Calculated properties

compound	space group	theory	result
GeBiAsTe4	I-4m2	PET-OMAD-S (machine-learned potential)	conventional cell volume 413.3 Å³; number of atoms in the cell 14; volume per atom 29.52 Å³
orthorhombic LiSbO3	Pnma	DFT-r2SCAN	volume of the unit cell (20 atoms) 204.4 Å³
hexagonal Nb2B2C	P-6m2	DFT-r2SCAN	unit cell volume 100.2 Å³; number of formula units Z 2; volume per atom 10.02 Å³
tetragonal MgZrZn6	P4/mmm	MS-B86bl	unit-cell volume 130.1 Å³; number of formula units Z 1